Simulation summary

## Pt8ZnB2 (space group C2/m)
r2SCAN meta-GGA results
electric field gradient (EFG) Vzz at zinc nuclei: 1.95 ×10²¹ V/m²
asymmetry parameter η of the Zn EFG tensor: 0.05
Zn NQCC (absolute value): 5.74 MHz
frequency of the uppermost Zn NQR line: 1.72 MHz
electric field gradient (EFG) Vzz at boron nuclei: 0.59 ×10²¹ V/m²
asymmetry parameter η of the B EFG tensor: 0.71

## orthorhombic In1 Ni2 Sc1 (space group Pmma, #51)
r2SCAN meta-GGA results
electric field gradient (EFG) Vzz at scandium nuclei: 2.07 ×10²¹ V/m²
asymmetry parameter η of the Sc EFG tensor: 0.39
Sc NQCC (absolute value): 11.0 MHz
frequency of the uppermost Sc NQR line: 2.32 MHz
electric field gradient (EFG) Vzz at indium nuclei: 5.99 ×10²¹ V/m²
asymmetry parameter η of the In EFG tensor: 0.45